cubic CsAu (Pm-3m, cubic), at 4 GPa; DFT (PBEsol) (remark: doubtful); average electronic part of the relative permittivity 8.142; n_avg (long-wavelength limit, mean over directions) 2.853
orthorhombic HgPbP14 (Pnma, orthorhombic), point defect C_P, site 4c at 0.09 0.25 0.39; r2SCAN with HSE06 band edges (remark: further charges may be stable); luminescence band width at 300 K for capture of an electron by the defect with charge 0 0.29 eV
monoclinic Ca6Bi2AsP (P21/c, monoclinic), point defect V_Ca, site 4e at 0.36 0.2 0.05; r2SCAN+rVV10 with HSE06 band edges; (2+/3+) thermodynamic transition level above the valence band edge 0.00 eV; (2+/3+) thermodynamic transition level below the conduction band edge 1.37 eV; (-/2+) thermodynamic transition level above the valence band edge 0.41 eV; (-/2+) thermodynamic transition level below the conduction band edge 0.96 eV; (2-/-) thermodynamic transition level above the valence band edge 0.52 eV; (2-/-) thermodynamic transition level below the conduction band edge 0.85 eV
tetragonal Pt5InP (P4/mmm, tetragonal); OFR2; electronic DOS in a window of about ±0.2 eV centered on the Fermi energy 0.186 states/eV per atom
hexagonal ZrFe3Ge2 (P63/mmc, hexagonal); r2SCAN meta-GGA; ωp,mid/ωp,max (principal values) 1; solar absorptance of a flat surface 43 %; visible light transmission (VLT) at 10 nm film thickness 26 %; quasi-static Q_LSPR (−ε1/ε2) at 300 nm 0.00; R(300 nm) 39 %; variation of reflectance R with polarisation at 300 nm 3 points
trigonal Mg2MnF6 (P-31m, trigonal); r2SCAN+U; phonon mean free path at 50% cumulative lattice thermal conductivity at 300 K (BTE, r2SCAN+U) 21.3 nm; four-phonon scattering fraction for heat-carrying modes at 300 K from the Boltzmann transport equation with r2SCAN+U 6.7 %
tetragonal PbBi2O6 (P42/mnm, tetragonal); r2SCAN meta-GGA; electric field gradient Vzz at Pb 19.7 ×10²¹ V/m²; EFG asymmetry parameter η at the Pb site 0.33; electric field gradient Vzz at Bi 15.1 ×10²¹ V/m²; EFG asymmetry parameter η at the Bi site 0.46; unsigned quadrupole coupling constant (QCC) of Bi 154 MHz; highest Bi NQR frequency 25.2 MHz
monoclinic Rb2ZnI4(011) slab (P21/m, monoclinic), Rb-terminated, with I beneath, from the bulk band edges; r2SCAN+rVV10; conduction band minimum below the vacuum level 2.07 eV
MgRu electrode on a-SiO2; r2SCAN with HSE06 band edges (remark: a learned potential made the glass; doubtful); Schottky barrier Φp 5.97 eV
trigonal Gd6O(CO3)6(OH)4 (P3, trigonal); PBEsol, at the ground state's structure; estimated energy separation from the Ce³⁺ 5d state to the conduction band minimum 0.79 eV
Ca2Rh6B (Fm-3m); r2SCAN meta-GGA; number of electrons in occupied 4d states per Rh atom 8.4; occupied Rh 4d band center relative to the Fermi level -2.25 eV; number of electrons in occupied 2p states per B atom 2.4; occupied B 2p band center relative to the Fermi level -4.46 eV
monoclinic SbF5 (C2/c, monoclinic), mobile holes (h⁺); r2SCAN with spin–orbit coupling (remark: The holes are so heavy that they may hop rather than move in bands, which the calculation assumes); thermopower at 900 K for a doping level of 1e+18 cm⁻³ 878 μV/K; thermopower at 900 K for a doping level of 1e+19 cm⁻³ 680 μV/K; thermopower at 900 K for a doping level of 1e+20 cm⁻³ 481 μV/K; thermopower at 900 K for a doping level of 1e+21 cm⁻³ 281 μV/K
monoclinic RbAgCdCl4 (P21/m, monoclinic); r2SCAN+rVV10; average electron effective mass 0.47 m0
tetragonal Ba7Sb3O2 (I4/mmm, tetragonal); r2SCAN+rVV10; ρ × λ (worst axis) 115 ×10⁻¹⁶ Ω m²
tetragonal YbFeIn5 (P4/mmm, tetragonal); DFT (PBEsol) (remark: not the ground state; doubtful); electronic DOS in a window of about ±0.2 eV centered on the Fermi energy 0.739 states/eV per atom
monoclinic Sn(SO3)2 (P21/c, monoclinic), point defect V_O, site 4e at 0.27 0.16 0.21; r2SCAN with HSE06 band edges; (2-/-) thermodynamic transition level above the valence band edge 3.60 eV; (2-/-) thermodynamic transition level below the conduction band edge 0.78 eV
tetragonal TiCr2Ni9 (P4/mmm, tetragonal); r2SCAN meta-GGA; reflectance (λ = 450 nm) 65 %; reflectance (λ = 550 nm) 67 %; reflectance (λ = 633 nm) 65 %; reflectance (λ = 650 nm) 64 %
orthorhombic Ba2SnTe5(011) slab (Pnma, orthorhombic), Ba-terminated, with 2 Te beneath; r2SCAN+rVV10; mean in-plane tensile surface stress 0.4 N/m
Sc3GaO6 (R-3), N on O's site, site 18f at 0.03 0.21 0.4, in the growth that favours it most; r2SCAN with HSE06 band edges; formation energy (charge 0, Fermi level at VBM) 3.21 eV; formation energy (charge -1, Fermi level at VBM) 5.44 eV
monoclinic Mo5Se9Te (Cm, monoclinic), 2D form, 1 layer; MS-PBEl (remark: doubtful: it includes the strain energy of another functional's geometry); E_f -0.60 eV atom⁻¹
tetragonal NbS (I41md, tetragonal); HSE03; lowest optical-branch frequency at the BZ center (negative for an imaginary mode) 165.4 cm-1
orthorhombic K2Pa2Se5 (Cmce, orthorhombic); r2SCAN+rVV10; depth of the other spin channel's band edge below the valence band maximum 1.24 eV; energy of the other spin channel's band edge above the conduction band minimum 0.18 eV
orthorhombic TaTe5 (Cmcm, orthorhombic); r2SCAN+rVV10; stiffness matrix element C44 2.4 GPa; stiffness matrix element C55 16.5 GPa; stiffness matrix element C66 9.8 GPa
orthorhombic InGa2N3 (Imm2, orthorhombic), +2% biaxial strain in the (100) plane; HSE06 hybrid DFT; calculated bandgap energy 1.60 eV